Simulation summary

CoH₆RbZn (space group P312); HSE06+BSE; energy of the first bright exciton: 2.786 eV
BaNiO₃ (space group P6₃mc), uniaxial strain ∥ [112̄0]: +1.5%; HSE06+BSE; energy of the first bright exciton: 2.856 eV
CsFeH₆MgRb (space group P3m1); HSE06+BSE; energy of the first bright exciton: 2.919 eV
C₆CoCs₂N₆Na (space group Fm3̄m); HSE06+BSE; energy of the first bright exciton: 5.681 eV; 589 nm refractive index with excitonic contributions included: 1.635
IO₆PtRb (space group P312); HSE06+BSE; energy of the first bright exciton: 3.194 eV